Computed values

* Na<sub>5</sub>AgF<sub>6</sub> in C2/m: r2SCAN electron effective mass m* 0.62 m_e
* Sc<sub>5</sub>Ni<sub>4</sub>Al in P4/mmm: r2SCAN nearest-neighbour Sc–Ni distance 2.70 angstrom, nearest-neighbour Sc–Al distance 2.95 angstrom
* TaNb<sub>6</sub>Sb in Pm-3, (210) surface: PBEsol workfunction 3.94 eV
* HoGa2 in Fd-3m: PBEsol+SOC DOS within ~0.2 eV of E<sub>F</sub> 1.662 states/eV per atom, largest atomic spin magnetic moment 3.420 μ_B, maximum absolute m<sub>orb</sub> over all atomic sites 3.797 μ_B [observed: HoGa2 (P6/mmm): ordered moment = 9.5 μB (for Ho, 4.2 K)]
* Cr2CAs in R-3m: r2SCAN AFM ordering temperature (T<sub>N</sub>) 923 K, mean-field estimate of the ordering temperature 1180 K, spin-wave bandwidth 427 meV, spin-wave velocity along the fastest direction 47 km s⁻¹
* CaPdAlSi<sub>2</sub> in I-4m2, under biaxial strain of +3.6% in the (100) plane: r2SCAN lowest Γ-point phonon frequency excluding acoustic modes (imaginary reported as negative) 63.95 cm-1
* La<sub>2</sub>Mn<sub>2</sub>Co<sub>15</sub> in R-3m, gap: HSE06, wavelength: 365, period: 100, width: 30, height: 150: an index that was given by hand (remark: with an index that was given by hand) WGP extinction ratio at 365 nm 25.4 dB, wire-grid transmittance T at λ = 365 nm 68 %, film refractive index at 365 nm 1.68, imaginary refractive index k of the film at 365 nm 2.97
* Ba<sub>2</sub>Mg<sub>2</sub>As<sub>2</sub>O in I4/mmm: MACE-MPA-0 (machine-learned potential) mean atomic volume 23.9 Å^3/atom